Computed values

BeZnTe<sub>2</sub> (beryllium zinc telluride) in Cm, (010) surface, slab thickness = 6.2 Å / HISS / CBM depth below vacuum: 3.68 eV